With DFT (r2SCAN), we obtain for Ti₁₃Nb₃ (#38) a per-atom electron population of the occupied Ti(3d) states of 2.9, a barycentre of the filled part of the Ti 3d band referenced to the Fermi energy of -1.10 eV, a per-atom electron population of the occupied Nb(4d) states of 4.5 and a barycentre of the filled part of the Nb 4d band referenced to the Fermi energy of -1.59 eV.
With DFT (r2SCAN), we obtain for Mg₅IrAg (#123) an ε′(633 nm) of -13 and an optical dielectric constant (imaginary part, 633 nm) of 13.